We ran r2SCAN+U on Ac2CoO6Sn (C2/m, No. 12) and found that its largest spin moment within a sphere is 2.61 μB.